Calculated properties

| crystal | symmetry | theory | real part of the dielectric constant at a wavelength of 633 nm | ε_2 at 633 nm |
|---|---|---|---|---|
| Ca2Ni3IrSb4 | #115 | r2SCAN | -2.4 | 11 |
| Pd5Pt5Cu2 | #12 | r2SCAN | -19 | 21 |